Calculated properties

At the r²SCAN level, monoclinic Zn2BaRb2O4 in C2/m, No. 12 shows a formation energy per atom of -1.76 eV atom⁻¹.
According to r2SCAN+rVV10, cubic Cs2NaCmCl6 in Fm-3m, No. 225 has a formation energy per atom of -2.47 eV atom⁻¹.
According to r²SCAN, orthorhombic AgBa2F6 in Cmce, No. 64 has a formation energy per atom of -3.22 eV atom⁻¹.
At the r2SCAN+rVV10 level, monoclinic NpCs2Br4F2 in C2/m, No. 12 shows a formation energy per atom of -2.50 eV atom⁻¹.